First-principles data

Q: What does r2SCAN+rVV10 give for RbAgPa₂Se₆ in #162?
A: The magnetic moment per formula unit is 0.00 μB.

Q: What does HSE06 give for CrVF6 in R-3?
A: The total magnetic moment is 5.00 μB per formula unit.

Task: estimate the r2SCAN+U result for CaTi₂O₄ in #63.
Answer: magnetic moment 0.00 μB per formula unit

Task: estimate the vdW-DF2 result for Pd2HfGa in Fm-3m.
Answer: net moment 0.00 μB per formula unit